First-principles data

Task: estimate the Boltzmann equation in r2SCAN result for Li₂HgSiSe₄ (I-42m, #121).
Answer: relative coherence contribution to the lattice thermal conductivity at 300 K (BTE, r2SCAN) 4.69 %, anisotropy factor κ_lat(max)/κ_lat(min) at T = 300 K from the BTE with the r2SCAN meta-GGA 1.32, smallest eigenvalue of the κL tensor at 300 K (r2SCAN-BTE) 1.70 W/m-K, average relative linewidth ⟨Γ/ω⟩ at 300 K from the r2SCAN phonon Boltzmann equation 2.34 % and BTE-calculated mean phonon thermal conductivity κph at 300 K using the r²SCAN functional 2.06 W/m-K

Q: What does Boltzmann equation in r2SCAN give for ordered Ga₀.₅Al₀.₅Sb (R3m, #160)?
A: The relative coherence contribution to the lattice thermal conductivity at 300 K (BTE, r2SCAN) is 0.12 %, the anisotropy factor κ_lat(max)/κ_lat(min) at T = 300 K from the BTE with the r2SCAN meta-GGA is 1.09, the smallest eigenvalue of the κL tensor at 300 K (r2SCAN-BTE) is 38.74 W/m-K, the average relative linewidth ⟨Γ/ω⟩ at 300 K from the r2SCAN phonon Boltzmann equation is 0.38 % and the BTE-calculated mean phonon thermal conductivity κph at 300 K using the r²SCAN functional is 41.06 W/m-K.

Task: estimate the Boltzmann equation in r2SCAN+rVV10 result for ordered Mg₀.₂₅Hg₀.₅Cd₀.₂₅Se (I-42m, #121).
Answer: relative coherence contribution to the lattice thermal conductivity at 300 K (BTE, r2SCAN) 20.05 %, anisotropy factor κ_lat(max)/κ_lat(min) at T = 300 K from the BTE with the r2SCAN meta-GGA 1.90, smallest eigenvalue of the κL tensor at 300 K (r2SCAN-BTE) 0.38 W/m-K, average relative linewidth ⟨Γ/ω⟩ at 300 K from the r2SCAN phonon Boltzmann equation 7.01 % and BTE-calculated mean phonon thermal conductivity κph at 300 K using the r²SCAN functional 0.60 W/m-K

Task: estimate the Boltzmann equation in r2SCAN+rVV10 result for Cu₂ZnGeTe₂Se₂ (C2, #5).
Answer: relative coherence contribution to the lattice thermal conductivity at 300 K (BTE, r2SCAN) 1.30 %, anisotropy factor κ_lat(max)/κ_lat(min) at T = 300 K from the BTE with the r2SCAN meta-GGA 1.13, smallest eigenvalue of the κL tensor at 300 K (r2SCAN-BTE) 6.52 W/m-K, average relative linewidth ⟨Γ/ω⟩ at 300 K from the r2SCAN phonon Boltzmann equation 1.63 % and average κ_lat (r2SCAN+vdW, 300 K) 6.99 W/m-K

Task: estimate the Boltzmann equation in r2SCAN result for CuPt-ordered GaAs₀.₅P₀.₅ (R3m, #160).
Answer: relative coherence contribution to the lattice thermal conductivity at 300 K (BTE, r2SCAN) 0.23 %, anisotropy factor κ_lat(max)/κ_lat(min) at T = 300 K from the BTE with the r2SCAN meta-GGA 1.10, smallest eigenvalue of the κL tensor at 300 K (r2SCAN-BTE) 39.32 W/m-K, average relative linewidth ⟨Γ/ω⟩ at 300 K from the r2SCAN phonon Boltzmann equation 0.56 % and κl,avg at T = 300 K (r²SCAN) 42.1 W/m-K
In the lab, GaAs0.5P0.5 (alloy, F-43m) shows a thermal conductivity of 0.14 W/(cm K) (polycrystal, 273 K, Te-, Se- or Si-doped, n = 2-4e18 cm-3).

Q: What does Boltzmann equation in r2SCAN give for orthorhombic lanthanum indate?
A: The relative coherence contribution to the lattice thermal conductivity at 300 K (BTE, r2SCAN) is 12.31 %, the anisotropy factor κ_lat(max)/κ_lat(min) at T = 300 K from the BTE with the r2SCAN meta-GGA is 1.02, the smallest eigenvalue of the κL tensor at 300 K (r2SCAN-BTE) is 3.87 W/m-K, the average relative linewidth ⟨Γ/ω⟩ at 300 K from the r2SCAN phonon Boltzmann equation is 3.36 %, the BTE-calculated mean phonon thermal conductivity κph at 300 K using the r²SCAN functional is 3.91 W/m-K and the average lattice thermal conductivity at 300 K for a grain size of 20 nm (r2SCAN) is 1.98 W/m-K.

Q: What does Boltzmann equation in r2SCAN give for BaRh₂Si₉ (C2/c, #15)?
A: The relative coherence contribution to the lattice thermal conductivity at 300 K (BTE, r2SCAN) is 3.42 %, the r2SCAN anisotropy ratio (max/min) of the lattice thermal conductivity κL at 300 K is 1.91, the lowest directional κL at 300 K (r2SCAN) is 3.78 W/m-K, the r2SCAN average phonon linewidth-to-frequency ratio at 300 K is 0.8 % and the BTE-calculated mean phonon thermal conductivity κph at 300 K using the r²SCAN functional is 5.76 W/m-K.

Q: What does Boltzmann equation in r2SCAN give for Li₂Cd₃Cl₈ (C2/m, #12)?
A: The relative coherence contribution to the lattice thermal conductivity at 300 K (BTE, r2SCAN) is 14.00 %, the anisotropy factor κ_lat(max)/κ_lat(min) at T = 300 K from the BTE with the r2SCAN meta-GGA is 1.71, the smallest eigenvalue of the κL tensor at 300 K (r2SCAN-BTE) is 1.04 W/m-K, the average relative linewidth ⟨Γ/ω⟩ at 300 K from the r2SCAN phonon Boltzmann equation is 5.50 % and the κl,avg at T = 300 K (r²SCAN) is 1.5 W/m-K.